Cs3PCl7 [P4/mbm]
functional: r2SCAN+rVV10
mean electron mass: 10.00 electron masses

barium erbium selenide BaEr2Se4 [Pnma]
functional: r2SCAN+rVV10
mean electron mass: 0.46 electron masses

CdI2O6 [P212121]
functional: r2SCAN+rVV10
mean electron mass: 1.50 electron masses

Ga2FeSe2S2 [C2]
functional: DFT-r2SCAN
mean electron mass: 2.80 electron masses

Ba3InCmS6 [R-3c]
functional: r2SCAN+rVV10
mean electron mass: 0.83 electron masses

BaAg2SiSe4 [I-42m]
functional: HISS
mean electron mass: 0.20 electron masses

C30H12O4 [P-1]
functional: r2SCAN+rVV10
remark: doubtful
mean electron mass: 2.94 electron masses

rubidium calcium bromide Rb6CaBr8 [R-3]
functional: r2SCAN+rVV10
mean electron mass: 0.40 electron masses

C14H10CoN8O2 [C2/m]
functional: r2SCAN+rVV10
mean electron mass: 23.00 electron masses

barium zirconium lead oxide BaZrPbO5 [C2/c], -1% (100) biaxial strain
functional: DFT-PBEsol
mean electron mass: 0.35 electron masses

KEu(SeO3)2 [C2/c]
functional: DFT-r2SCAN
mean electron mass: 46.00 electron masses

magnesium zirconium nickel antimonide MgZrNi2Sb2 [I-42d]
functional: DFT-r2SCAN
mean electron mass: 0.75 electron masses

lanthanum nickel gallium oxide La2NiGaO6 [C2/m]
functional: r2SCAN+U
mean electron mass: 1.70 electron masses

EuSbO4 [P21/c]
functional: DFT-r2SCAN
mean electron mass: 14.00 electron masses

CsGeO6Cl [P312]
functional: DFT-r2SCAN
mean electron mass: 0.75 electron masses

potassium nickel sulfide KNi2S3 [R-3m]
functional: DFT-r2SCAN
mean electron mass: 0.52 electron masses

Na4PdIn3O8 [C2/m]
functional: DFT-r2SCAN
mean electron mass: 1.60 electron masses

C10H14O4Pt [P-1], -0.8% (001) biaxial strain
functional: HSE06+D3
mean electron mass: 2.33 electron masses

La3Zn3SbSi2O14 [P321]
functional: DFT-r2SCAN
mean electron mass: 0.58 electron masses

C18H22CuN4O8 [P-1]
functional: r2SCAN+rVV10
mean electron mass: 35.00 electron masses

AuK4HCl2 [P2/m]
functional: DFT-PBEsol
mean electron mass: 0.53 electron masses

cesium sodium manganese chloride Cs3Na3MnCl8 [R-3m]
functional: r2SCAN+U+rVV10
mean electron mass: 0.49 electron masses

chalcopyrite GaLiSe2
functional: SOGGA
mean electron mass: 0.23 electron masses

Ag3TeS3F [R3m]
functional: DFT-r2SCAN
remark: doubtful
mean electron mass: 0.72 electron masses

C14H10O5 [P-1]
functional: r2SCAN+rVV10
mean electron mass: 4.20 electron masses

K2RbSbCl6 [R3]
functional: r2SCAN+rVV10
mean electron mass: 4.10 electron masses

C4H12F4O2S2Pb2 [P-1], 4.5 GPa
functional: rVV10
remark: doubtful
mean electron mass: 1.10 electron masses

GaRhMoO6 [P42nm]
functional: DFT-r2SCAN
mean electron mass: 1.40 electron masses

scandium gallium tungsten oxide ScGaWO6 [P-31c]
functional: DFT (LDA)
mean electron mass: 0.88 electron masses

cesium sodium aluminum bromide CsNaAl2Br8 [R-3]
functional: r2SCAN+rVV10
mean electron mass: 0.38 electron masses

magnesium indium vanadium sulfide MgInVS4 [Imma]
functional: DFT-r2SCAN
mean electron mass: 1.80 electron masses

rubidium potassium mercury fluoride RbKHgF6 [P3m1]
functional: DFT-r2SCAN
mean electron mass: 5.30 electron masses